First-principles data

Formula  Space group  Method  Computed minimum vertical gap between the valence and conduction bands [eV]
BiGaRuO6  P42nm  HSE  1.09